First-principles data

crystal & symmetry & functional & result \\
\hline
CaIn$_3$Pt$_4$Sr$_2$ & P-4m2 & r²SCAN & DOS at E$_F$ 0.50 per eV per atom \\
GdHI2 & P63/mmc & r²SCAN+rVV10 & E$_{hull}$ 0.0 meV/atom; cohesive energy per atom 3.77 eV atom⁻¹; theoretical density 6.33 g/cm³; formation energy E$_f$ calculated with spin–orbit coupling (SOC) -1.376 eV atom⁻¹ \\
YMgPdIn & F-43m & r²SCAN & Bader volume averaged over Y sites 15.9 Å³; Bader volume averaged over Mg sites 6.8 Å³; Bader volume averaged over Pd sites 30.3 Å³; Bader volume averaged over In sites 32.1 Å³ \\
MgCrB4 & I-4m2 & r²SCAN & lightness in the CIE L*a*b* color space 70; redness (a*) 1; color parameter b* 1; CIELAB chroma 2 \\